First-principles data

| Compound | Space group | Theory | Result |
|---|---|---|---|
| hexagonal AlIn7 | P-6m2 | PET-MAD-S 1.6 (machine-learned potential) | unit cell volume 199.0 Å³; number of formula units Z 1 |
| tetragonal Th3As4 | P4/nmm | DFT-HSE06 | unit cell volume 363.2 Å³; number of atoms in the cell 14 |